Computed values

Ta₃Ir₄Ga (space group No. 47) by DFT (r2SCAN) -> n(Ta 5d) per atom summed over filled states 3.9, Ta 5d-band center vs. E_F (occupied states) -3.24 eV, n(Ir 5d) per atom summed over filled states 7.9, Ir 5d-band center vs. E_F (occupied states) -3.51 eV, n(Ga 4s) per atom summed over filled states 1.1, Ga 4s-band center vs. E_F (occupied states) -7.91 eV
IrPtZn₆ (space group No. 25) by DFT (r2SCAN) (remark: metallic, and in good metals electrons carry most of the heat) -> B/G 2.99, longitudinal wave velocity 4.25 km s⁻¹, transverse sound velocity 2.04 km s⁻¹, Debye-averaged speed of sound 2.30 km s⁻¹, Θ_D 285 K, amorphous limit of the lattice thermal conductivity 0.80 W/m-K